{"compound": "Ni₄ScGe", "space_group": "Cmmm", "system": "(010) facet", "method": "RPBE", "RPBE molecular adsorption energy of N₂ [eV]": -0.20}
{"compound": "ZnNi₇P₂", "space_group": "I4/mmm", "system": "(116) facet", "method": "RPBE", "RPBE molecular adsorption energy of N₂ [eV]": -0.36}